First-principles data

At the PBE+U level, Eu2SrCl6 (P42/mnm) shows a cell volume of 615.1 Å³ and a number of formula units Z of 2. At the PBE level, InGaO3 (R32, rhombohedral) shows a cell volume (hexagonal axes) of 348.4 Å³ and a number of formula units Z of 6. At the PBEsol level, LiTaO3 (Cmcm) shows a cell volume of 279.5 Å³, a number of formula units Z of 4 and a volume per atom of 13.97 Å³. At the r²SCAN+rVV10 level, orthorhombic caesium permanganate (Pnma, orthorhombic) shows a cell volume (24 atoms) of 436.3 Å³. According to r²SCAN+rVV10, Pu3I7Cl (P3m1) has a cell volume of 467.0 Å³ and a number of atoms in the cell of 11. According to sX-LDA, CdHgSe2 (Cm) has a cell volume of 452.7 Å³ and a number of atoms in the cell of 16. At the r2SCAN level, Na2Te4O11 (Imm2, orthorhombic) shows a cell volume (Z = 2) of 546.7 Å³. According to PBEsol, SrGa2P2 (R-3m, rhombohedral) (remark: doubtful: it relaxed to a cell whose proportions differ from the given one's by over 8%) has a cell volume (hexagonal axes, Z = 3) of 328.7 Å³. At the PET-OMat-S (machine-learned potential) level, Mn3HgS4 (Pmm2, orthorhombic) (remark: not the ground state) shows a cell volume (8 atoms) of 187.2 Å³. At the PET-OMat-S (machine-learned potential) level, Cu3O2F2 (P21/c, monoclinic) shows a cell volume (14 atoms) of 165.0 Å³. At the vdW-DF2 level, Ti6AlSiC4 (P-6m2, hexagonal) shows a cell volume of 156.2 Å³, a number of formula units Z of 1 and a volume per atom of 13.02 Å³. According to HSE06, Zr2Ta2SiGe (Imma, orthorhombic) has a cell volume of 439.6 Å³, a number of formula units Z of 4 and a volume per atom of 18.32 Å³.